Within r²SCAN+rVV10, gallium(III) sulfide in Cm (temperature: 600 K) is found to have a phonon frequency below which 50% of the heat is carried of 45 cm⁻¹ and a phonon frequency below which 90% of the heat is carried of 118 cm⁻¹.
Within r²SCAN, Al2ZnSiO6 in C2/c (temperature: 600 K) is found to have a phonon frequency below which 50% of the heat is carried of 61 cm⁻¹ and a phonon frequency below which 90% of the heat is carried of 400 cm⁻¹.
RuSbAs in Pmn21 (at 600 K) was studied in r²SCAN, where its phonon frequency below which 50% of the heat is carried equals 89 cm⁻¹ and its phonon frequency below which 90% of the heat is carried equals 179 cm⁻¹.
Co5V4Sb5 in I-4 (temperature: 600 K) was studied in r²SCAN, where its phonon frequency below which 50% of the heat is carried equals 59 cm⁻¹ and its phonon frequency below which 90% of the heat is carried equals 112 cm⁻¹.
FeSr2F7 in P2_1/c (temperature: 300 K) was studied in r²SCAN+U, where its phonon frequency below which 50% of the heat is carried equals 48 cm⁻¹ and its phonon frequency below which 90% of the heat is carried equals 131 cm⁻¹.
Within r²SCAN, PtLa2O4 in Cmce (temperature: 600 K) is found to have a phonon frequency below which 50% of the heat is carried of 66 cm⁻¹ and a phonon frequency below which 90% of the heat is carried of 344 cm⁻¹.
ordered BaSe0.25S0.75 in Cmmm (temperature: 600 K) was studied in r²SCAN+rVV10, where its phonon frequency below which 50% of the heat is carried equals 37 cm⁻¹ and its phonon frequency below which 90% of the heat is carried equals 84 cm⁻¹.
YGd7O12 in I2_12_12_1 (temperature: 600 K) was studied in r²SCAN, where its phonon frequency below which 50% of the heat is carried equals 45 cm⁻¹ and its phonon frequency below which 90% of the heat is carried equals 94 cm⁻¹.
Y3CrS6 in Pnnm (at 600 K) was studied in r²SCAN, where its phonon frequency below which 50% of the heat is carried equals 64 cm⁻¹ and its phonon frequency below which 90% of the heat is carried equals 170 cm⁻¹.
Within r²SCAN+rVV10, MnGa2TeSe3 in P1 (at 600 K) is found to have a phonon frequency below which 50% of the heat is carried of 34 cm⁻¹ and a phonon frequency below which 90% of the heat is carried of 69 cm⁻¹.
MnYS3 in Pnma (temperature: 300 K) was studied in r²SCAN, where its phonon frequency below which 50% of the heat is carried equals 51 cm⁻¹ and its phonon frequency below which 90% of the heat is carried equals 208 cm⁻¹.
CrInLa3S7 in P1 (temperature: 300 K) was studied in r²SCAN, where its phonon frequency below which 50% of the heat is carried equals 29 cm⁻¹ and its phonon frequency below which 90% of the heat is carried equals 77 cm⁻¹.
SnZrSe4 in Imm2 (temperature: 600 K) was studied in r²SCAN+rVV10, where its phonon frequency below which 50% of the heat is carried equals 35 cm⁻¹ and its phonon frequency below which 90% of the heat is carried equals 83 cm⁻¹.
Within r²SCAN, lithium zinc germanate in Pc (temperature: 300 K) is found to have a phonon frequency below which 50% of the heat is carried of 64 cm⁻¹ and a phonon frequency below which 90% of the heat is carried of 117 cm⁻¹.
Within r²SCAN+rVV10, ordered GeSe0.75S0.25 in P-1 (temperature: 300 K) is found to have a phonon frequency below which 50% of the heat is carried of 44 cm⁻¹ and a phonon frequency below which 90% of the heat is carried of 92 cm⁻¹.
Within r²SCAN, RhCuAsO6 in P-31c (temperature: 600 K) is found to have a phonon frequency below which 50% of the heat is carried of 90 cm⁻¹ and a phonon frequency below which 90% of the heat is carried of 259 cm⁻¹.
Within r²SCAN+rVV10, ZnIn2Se2S2 in P1 (at 600 K) is found to have a phonon frequency below which 50% of the heat is carried of 35 cm⁻¹ and a phonon frequency below which 90% of the heat is carried of 62 cm⁻¹.
Sr3EuRhO6 in R-3c (at 600 K) was studied in r²SCAN, where its phonon frequency below which 50% of the heat is carried equals 64 cm⁻¹ and its phonon frequency below which 90% of the heat is carried equals 180 cm⁻¹.
Within r²SCAN+rVV10, AlTeS3 in P2_1/c (temperature: 300 K) is found to have a phonon frequency below which 50% of the heat is carried of 40 cm⁻¹ and a phonon frequency below which 90% of the heat is carried of 205 cm⁻¹.
Within r²SCAN, Mg2BaF6 in P4/mmm (temperature: 300 K) is found to have a phonon frequency below which 50% of the heat is carried of 54 cm⁻¹ and a phonon frequency below which 90% of the heat is carried of 292 cm⁻¹.
RuSrN3 in P2/m (temperature: 300 K) was studied in r²SCAN, where its phonon frequency below which 50% of the heat is carried equals 57 cm⁻¹ and its phonon frequency below which 90% of the heat is carried equals 158 cm⁻¹.
lithium gadolinium tetraphosphate in C2/c (temperature: 300 K) was studied in r²SCAN, where its phonon frequency below which 50% of the heat is carried equals 51 cm⁻¹ and its phonon frequency below which 90% of the heat is carried equals 170 cm⁻¹.
Within r²SCAN, lithium peroxide in Pnma (temperature: 300 K) is found to have a phonon frequency below which 50% of the heat is carried of 140 cm⁻¹ and a phonon frequency below which 90% of the heat is carried of 271 cm⁻¹.
K2PdF6 in P-3m1 (at 300 K) was studied in r²SCAN, where its phonon frequency below which 50% of the heat is carried equals 54 cm⁻¹ and its phonon frequency below which 90% of the heat is carried equals 226 cm⁻¹.
Within r²SCAN, rock-salt terbium monosulfide (temperature: 300 K) is found to have a phonon frequency below which 50% of the heat is carried of 54 cm⁻¹ and a phonon frequency below which 90% of the heat is carried of 80 cm⁻¹.
LaFrF4 in Pnma (temperature: 300 K) was studied in r²SCAN, where its phonon frequency below which 50% of the heat is carried equals 38 cm⁻¹ and its phonon frequency below which 90% of the heat is carried equals 120 cm⁻¹.
Within r²SCAN+rVV10, Ga2Sr3As4 in C2/c (temperature: 600 K) is found to have a phonon frequency below which 50% of the heat is carried of 36 cm⁻¹ and a phonon frequency below which 90% of the heat is carried of 106 cm⁻¹.
Within r²SCAN, scandium digermanide in Cmcm (temperature: 300 K) is found to have a phonon frequency below which 50% of the heat is carried of 68 cm⁻¹ and a phonon frequency below which 90% of the heat is carried of 142 cm⁻¹.
Within r²SCAN, VZn2BiO6 in P-1 (temperature: 300 K) is found to have a phonon frequency below which 50% of the heat is carried of 43 cm⁻¹ and a phonon frequency below which 90% of the heat is carried of 201 cm⁻¹.
gallium selenide in C2/m (temperature: 600 K) was studied in r²SCAN+rVV10, where its phonon frequency below which 50% of the heat is carried equals 40 cm⁻¹ and its phonon frequency below which 90% of the heat is carried equals 95 cm⁻¹.
CaVB2O6 in P-1 (temperature: 600 K) was studied in r²SCAN+U, where its phonon frequency below which 50% of the heat is carried equals 107 cm⁻¹ and its phonon frequency below which 90% of the heat is carried equals 306 cm⁻¹.
NiMg2O3 in Immm (temperature: 300 K) was studied in r²SCAN+U, where its phonon frequency below which 50% of the heat is carried equals 85 cm⁻¹ and its phonon frequency below which 90% of the heat is carried equals 316 cm⁻¹.